DFT results

tetragonal NaAlSiS4 (I-4)
functional: r²SCAN
magnetization M: 0.00 μB/atom